## C12H8Br2N4Ni [Pnnm]
r2SCAN+rVV10 results
main component Vzz of the EFG tensor at Ni: -6.41 ×10²¹ V/m²
EFG asymmetry parameter η at the Ni site: 0.02
modulus of the nickel nuclear quadrupole coupling e²Qq/h: 25.1 MHz
highest Ni NQR frequency: 12.6 MHz
main component Vzz of the EFG tensor at Br: -19.5 ×10²¹ V/m²
EFG asymmetry parameter η at the Br site: 0.19

## Ca2Pt3CuAl4 [No. 115]
r²SCAN results
calculated E_gap: 0.0 eV